Computed values

Compound & Space group & System & Theory & Remark & Result \\
\hline
ordered Hf$_{0.5}$Zr$_{0.5}$O$_{2}$ & Pc, No. 7 & O–Si defect pair (O$_{i}$–Si$_{Hf}$), alloy with ordered site occupancy & r2SCAN & - & (+2/0) CTL above the VBM 0.42 eV; (0/-2) CTL above the VBM 1.41 eV \\
wurtzite GaN & P63mc & Ge on Ga's site next to a vacancy of N & r2SCAN & - & (+2/+1) CTL above the VBM 1.54 eV; (+1/0) CTL above the VBM 1.91 eV \\
lanthanum copper hafnium nitride (LaCuHf$_{2}$N$_{4}$) & Cmcm, No. 63 & La vacancy (VLa) & HSE06 & - & (-2/-3) CTL above the VBM 0.56 eV; (-2/-3) CTL below the CBM 0.44 eV \\
ZrO2 & Pca21 & interstitial Zr & r²SCAN with HSE06 band edges & further charges may be stable & (+4/+3) CTL above the VBM 3.29 eV; (+4/+3) CTL below the CBM 2.20 eV; (+3/+1) CTL above the VBM 3.52 eV; (+3/+1) CTL below the CBM 1.97 eV; (+1/0) CTL above the VBM 3.89 eV; (+1/0) CTL below the CBM 1.61 eV \\
YZnPO & R-3m & O vacancy & HSE06 & further charges may be stable & (+2/+1) CTL above the VBM 0.36 eV; (+2/+1) CTL below the CBM 1.68 eV; (+1/0) CTL above the VBM 0.95 eV; (+1/0) CTL below the CBM 1.09 eV \\
a-Al$_{25}$Si$_{12.5}$O$_{62.5}$ (at.%) & - & H-for-O substitution (HO), avg. over sites & HSE06 & this method failed its lab check; a learned potential made the glass; HSE06 spreads holes too much in silica & (+1/0) CTL above the VBM 5.01 eV; (+1/0) CTL below the CBM 0.73 eV; (0/-1) CTL above the VBM 4.14 eV; (0/-1) CTL below the CBM 1.60 eV \\
Rb$_{2}$In$_{2}$(Te$_{4}$O$_{10}$)(TeO$_{3}$)$_{2}$ & P$\bar{1}$, No. 2 & In on the Rb site (InRb) & HSE06 & further charges may be stable & (+2/0) CTL above the VBM 1.69 eV; (+2/0) CTL below the CBM 2.62 eV \\
La2SiO5 & P21/c & interstitial La & HSE06 & - & (+3/+2) CTL above the VBM 4.48 eV; (+3/+2) CTL below the CBM 1.75 eV; (+2/+1) CTL above the VBM 4.70 eV; (+2/+1) CTL below the CBM 1.54 eV; (+1/0) CTL above the VBM 5.27 eV; (+1/0) CTL below the CBM 0.97 eV \\
barium gallium selenide (BaGa$_{2}$Se$_{4}$) & Cccm, No. 66 & Ga vacancy (VGa) & r²SCAN+rVV10 with HSE06 band edges & - & (+2/+1) CTL above the VBM 0.60 eV; (+2/+1) CTL below the CBM 2.21 eV; (+1/0) CTL above the VBM 0.96 eV; (+1/0) CTL below the CBM 1.85 eV; (0/-1) CTL above the VBM 1.18 eV; (0/-1) CTL below the CBM 1.63 eV \\
SrBiO$_{2}$Br & Cmcm, No. 63 & O on the Br site (OBr) & r²SCAN with HSE06 band edges & - & (0/-1) CTL above the VBM 1.88 eV; (0/-1) CTL below the CBM 2.37 eV \\
orthorhombic-II hafnium oxide & - & N-for-O substitution (NO), 4c lattice site at (0.48, 0.25, 0.84) in reduced coordinates & r²SCAN with HSE06 band edges & further charges may be stable & (+3/+2) CTL above the VBM 1.36 eV; (+3/+2) CTL below the CBM 3.62 eV; (+2/+1) CTL above the VBM 1.38 eV; (+2/+1) CTL below the CBM 3.60 eV; (+1/0) CTL above the VBM 1.52 eV; (+1/0) CTL below the CBM 3.46 eV \\
cubic perovskite cesium calcium fluoride & Pm$\bar{3}$m, No. 221 & Cs vacancy (VCs) & HSE06 & further charges may be stable & (0/-1) CTL above the VBM 0.63 eV; (0/-1) CTL below the CBM 8.61 eV \\
barium aluminum niobate & Fm$\bar{3}$m, No. 225 & O vacancy (VO) & r²SCAN with HSE06 band edges & - & (+2/+1) CTL above the VBM 3.22 eV; (+2/+1) CTL below the CBM 1.26 eV; (+1/0) CTL above the VBM 3.89 eV; (+1/0) CTL below the CBM 0.60 eV; (0/-1) CTL above the VBM 4.23 eV; (0/-1) CTL below the CBM 0.25 eV \\
LiBO2 & I-42d & interstitial Li & r²SCAN with HSE06 band edges & - & (+1/0) CTL above the VBM 9.08 eV; (+1/0) CTL below the CBM 0.13 eV \\
theta-alumina & - & H–N defect pair (H$_{i}$–N$_{O}$) & HSE06 & - & (+2/0) CTL above the VBM 0.76 eV; (+2/0) CTL below the CBM 5.81 eV; (0/-2) CTL above the VBM 5.80 eV; (0/-2) CTL below the CBM 0.77 eV \\
Li8PbO6 & R-3 & Cr on Li's site & HSE06 & - & (+4/+3) CTL above the VBM 0.13 eV; (+4/+3) CTL below the CBM 3.96 eV; (+3/+2) CTL above the VBM 2.47 eV; (+3/+2) CTL below the CBM 1.62 eV; (+2/+1) CTL above the VBM 2.59 eV; (+2/+1) CTL below the CBM 1.49 eV \\
K3NaTh2O6 & C2/c & Th on Na's site & r²SCAN with HSE06 band edges & - & (0/-1) CTL above the VBM 5.22 eV \\
tetragonal lanthanum oxyfluoride & - & interstitial O (O$_{i}$) & r²SCAN with HSE06 band edges & further charges may be stable & (+2/0) CTL above the VBM 0.97 eV; (+2/0) CTL below the CBM 5.39 eV \\
mercury zinc telluride (Hg$_{2}$ZnTe$_{3}$) & Cc, No. 9 & La-for-Hg substitution (LaHg), Wyckoff site 4a, x = 0, y = 0.08, z = 0 & HSE06 & - & (+1/0) CTL above the VBM 0.66 eV; (+1/0) CTL below the CBM 0.00 eV \\
cubic yttrium oxide & - & vacancy–Si defect pair (VY–SiY) & HSE06 & Si_Y–v_Y(+2) can rearrange into a lower defect; the host may rearrange around Si_Y–v_Y(+2); a lower state of Si_Y–v_Y(+2) may be missing; the host may rearrange around Si_Y–v_Y(+1) & (+2/+1) CTL above the VBM 0.77 eV; (+2/+1) CTL below the CBM 4.89 eV \\
uranyl chloride & Pnma, No. 62 & O vacancy (VO), 4c lattice site at (0.3, 0.25, 0.94) in reduced coordinates & r²SCAN with HSE06 band edges & further charges may be stable & (+2/+1) CTL above the VBM 0.48 eV; (+2/+1) CTL below the CBM 2.95 eV; (+1/0) CTL above the VBM 1.77 eV; (+1/0) CTL below the CBM 1.66 eV \\
bixbyite In2O3 & Ia-3 & La on In's site, site 24d at 0.28 0 0.25 & r²SCAN with HSE06 band edges & - & (+1/0) CTL above the VBM 0.51 eV; (+1/0) CTL below the CBM 2.09 eV \\
α-BaZn2As2 & Pnma & C on As's site, site 4c at 0.35 0.25 0.04 & r²SCAN with HSE06 band edges & - & (0/-1) CTL above the VBM 0.01 eV; (0/-1) CTL below the CBM 0.77 eV \\
hexagonal lanthanum oxide & - & Ge–Al defect pair (GeLa–AlLa) & PBE0 & - & (+1/-1) CTL above the VBM 3.49 eV; (-1/-3) CTL above the VBM 4.83 eV \\